At the r²SCAN level, hexagonal TiPtAl in P-62c shows an interband ε2 at 0.5 eV of 27, an interband ε2 at 0.75 eV of 40, an interband ε2 at 1 eV of 40, an interband ε2 at 1.25 eV of 38, an interband ε2 at 1.5 eV of 37 and an interband ε2 at 2 eV of 27.

In experiments on CePt2Sn2 (phase not stated), the band gap is 0 eV (a metal, no gap). According to HSE, tetragonal CePt2Sn2 in P4/nmm has a calculated Eg of 0.00 eV.